{"formula": "BiAlPb2O6", "sg": "P4/mmm", "xc": "LDA", "unit cell volume (10 atoms) [Å³]": 126.9, "volume per atom [Å³]": 12.69}
{"formula": "ScI3 (scandium iodide)", "sg": "P6_3/mmc", "xc": "r2SCAN+rVV10", "unit cell volume (Z = 2) [Å³]": 358.0}
{"formula": "Ga4Nb3", "sg": "Immm", "xc": "PBEsol", "unit cell volume (14 atoms) [Å³]": 224.8}
{"formula": "CuBa2P2O8", "sg": "C2/m", "xc": "HSE06", "remark": "not the ground state", "unit cell volume (Z = 2) [Å³]": 418.6}
{"formula": "Mo12W6PtSe36", "sg": "P3m1", "xc": "r2SCAN+rVV10", "unit cell volume (Z = 1) [Å³]": 1146}
{"formula": "Rb2K3LiO2Te", "sg": "Pmm2", "xc": "SevenNet-0 (machine-learned potential)", "unit cell volume [Å³]": 275.7, "number of atoms in the cell": 9, "volume per atom [Å³]": 30.63}
{"formula": "ordered Hf0.25Zr0.75O2", "sg": "Amm2", "xc": "PBE", "unit cell volume (24 atoms) [Å³]": 275.2, "volume per atom [Å³]": 11.47}
{"formula": "CdNiCl4", "sg": "I-4", "xc": "PBE", "unit cell volume [Å³]": 353.3, "number of atoms in the cell": 12}